Simulation summary

DFT (r2SCAN) run on YInO3 in R-3 finished: total magnetic moment = 0.00 μB per formula unit
DFT (r2SCAN) run on Ta6MoN7 in P-62m finished: total magnetic moment = 0.00 μB/formula unit
DFT (r2SCAN) run on KFeV2O7 in P2/c finished: total magnetic moment = 0.00 μB per formula unit
hybrid DFT (HSE06) run on KClF2 in R-3m finished: magnetic moment = 0.00 μB/formula unit
hybrid DFT (HSE06) run on Ba5Sb2O2 in P4/mmm finished: magnetic moment = 0.00 μB per formula unit
DFT (r2SCAN) run on Mn3N in Amm2 finished: total magnetic moment = 0.00 μB per formula unit
DFT-LDA run on Fe4RhPt in P2/m (remark: another spin order may be lower) finished: total magnetic moment = 12.57 μB/formula unit
r2SCAN+rVV10 run on FeCoPt2 in P4/mmm finished: total spin moment = 5.97 μB per formula unit
r2SCANh run on DyAsO4 in I4_1/amd (remark: 4f moments left out) finished: total magnetic moment = 0.00 μB/formula unit
v2-sregTM run on Ca2LuRuO6 in C2/m (remark: other calculations of this phase find no net moment) finished: total magnetic moment = 3.0 μB/formula unit
HSE12s run on DyCuOSe in P4/nmm (remark: not the ground state) finished: net magnetic moment = 5.0 μB/formula unit
SCAN run on L21 Mn2VGa finished: total spin moment = 4.53 μB/formula unit